DFT results

Ca<sub>2</sub>RhNiZn (#44) | PBEsol+DMFT | γ<sub>el</sub>: 5.510 mJ/(mol K²)
Co<sub>2</sub>ZnGe (#123), (110)-oriented surface, slab thickness = 4.0 Å | PBEsol+DMFT | γ<sub>el</sub>: 57.40 mJ/(mol K²)
Ta<sub>7</sub>Mo (#123), biaxially strained by -1% in the (001) plane | PBEsol+DMFT | γ<sub>el</sub>: 22.408 mJ/(mol K²)
Hf2VC3 (I4/mmm), (110) surface, 4.5 Å film | PBEsol+DMFT | γ<sub>el</sub>: 5.880 mJ/(mol K²)
Ti<sub>3</sub>In<sub>2</sub>, (10-11) slab, roughly 8 Å in thickness, a {411} face of the cubic parent, outermost indium substituted with aluminum | PBEsol+DMFT | γ<sub>el</sub>: 27.215 mJ/(mol K²)
MoIr2Co (I4/mmm) | PBEsol+DMFT | γ<sub>el</sub>: 17.876 mJ/(mol K²)
Nb2Te (P4/nmm) | PBEsol+DMFT | γ<sub>el</sub>: 6.498 mJ/(mol K²)
Ru2O5 (C2/m), (001) surface, 9.7 Å film | PBEsol+DMFT | γ<sub>el</sub>: 20.608 mJ/(mol K²)
TiFe<sub>2</sub>Ga (#123) | PBEsol+DMFT | γ<sub>el</sub>: 14.856 mJ/(mol K²)
Rh<sub>4</sub>Cu<sub>5</sub> (#139) | PBEsol+DMFT | γ<sub>el</sub>: 31.986 mJ/(mol K²)
Nb<sub>2</sub>MoPt (#123) | PBEsol+DMFT | γ<sub>el</sub>: 10.604 mJ/(mol K²)
Hf<sub>2</sub>ZrPd<sub>4</sub>Ge<sub>2</sub>Si<sub>2</sub> (#71) | PBEsol+DMFT | γ<sub>el</sub>: 4.82 mJ/(mol K²)
Ba<sub>4</sub>Sr<sub>6</sub>CoPd (#47) | PBEsol+DMFT | γ<sub>el</sub>: 47.36 mJ/(mol K²)
CoNi<sub>2</sub>Se<sub>4</sub> (#12) | PBEsol+DMFT | γ<sub>el</sub>: 13.608 mJ/(mol K²)
Ta<sub>2</sub>MnFe (#123), (110)-oriented surface, slab thickness = 6.4 Å | PBEsol+DMFT | γ<sub>el</sub>: 28.580 mJ/(mol K²)
Hf<sub>2</sub>MoPd (#123) | PBEsol+DMFT | γ<sub>el</sub>: 6.780 mJ/(mol K²)
TaMoN (#129), at a pressure of 6 GPa | PBEsol+DMFT | γ<sub>el</sub>: 1.758 mJ/(mol K²)
Hf<sub>2</sub>VS<sub>6</sub> (#148), free-standing 2D crystal, 1 ML | PBEsol+DMFT | γ<sub>el</sub>: 71.721 mJ/(mol K²)
CaNbP (P4/nmm), on the lattice of CaZrP | PBEsol+DMFT | γ<sub>el</sub>: 7.596 mJ/(mol K²)
La<sub>2</sub>Ni<sub>4</sub>Sb<sub>2</sub>CN (#12), -1.5% [010] uniaxial strain | PBEsol+DMFT | γ<sub>el</sub>: 20.64 mJ/(mol K²)
In<sub>3</sub>Ag<sub>2</sub>Co<sub>2</sub>Sb<sub>3</sub> (#156) | PBEsol+DMFT | γ<sub>el</sub>: 15.30 mJ/(mol K²)
ScCo<sub>3</sub>B<sub>2</sub> (#191) | PBEsol+DMFT | γ<sub>el</sub>: 8.274 mJ/(mol K²)
manganese tetraboride (MnB<sub>4</sub>) (#58), -0.75% [001] uniaxial strain | PBEsol+DMFT | γ<sub>el</sub>: 8.320 mJ/(mol K²)
V2Sn3S6Se4 (P3m1), +3% uniaxial strain along [11-20] | PBEsol+DMFT | γ<sub>el</sub>: 100.36 mJ/(mol K²)